Computed values

When Na₂Ir(OH)₆ (P1̄) is calculated with r²SCAN+rVV10, the electron effective mass is 44.00 m_e.
When MgHgO2 (C2/c) is calculated with HLE17, the electron effective mass is 0.48 m_e.
We ran r²SCAN+rVV10 on C₂₁H₁₆FN (P1̄) and found that its electron effective mass is 7.80 m_e.
When TlCdO(PO4) (C2/c) is calculated with r²SCAN, the electron effective mass is 0.36 m_e.
When Cs₂Rb₃TlCl₆ (C2/m) is calculated with r²SCAN+rVV10, the electron effective mass is 0.83 m_e.
We ran r²SCAN+U on Mg₂MnSnO₆ (R3) and found that its electron effective mass is 2.10 m_e.
We ran r²SCAN+rVV10 on C₁₄H₁₄CdCl₂N₂O (P1̄) and found that its electron effective mass is 14.00 m_e.
When MgPa2S5 (Pbam) is calculated with r²SCAN, the electron effective mass is 1.40 m_e.
We ran r²SCAN+rVV10 on Tl₂ReCl₄F₂ (C2/m) and found that its electron effective mass is 5.90 m_e.
When Ca₃STe₂ (P3̄m1) is calculated with M06-SX, the electron effective mass is 0.35 m_e.
We ran GGA-PBEsol on MgCd3Se2Te2 (Cmm2) and found that its electron effective mass is 0.09 m_e.
We ran r²SCAN+rVV10 on C13H11ClO3S (P-1) and found that its electron effective mass is 10.00 m_e.
We ran r²SCAN on barium nonahydridorhenate (BaReH₉) (P6₃/mmc) and found that its electron effective mass is 1.50 m_e.
When SrWF₆ (R3̄) is calculated with r²SCAN+U, the electron effective mass is 29.00 m_e.
We ran GLLB-SC on NaMg₂AlSeS₃ (Cm) (+1% biaxial strain parallel to (010)) and found that its electron effective mass is 0.31 m_e.
We ran r²SCAN+rVV10 on C4H8AgNO3S2 (P21/c) and found that its electron effective mass is 3.10 m_e.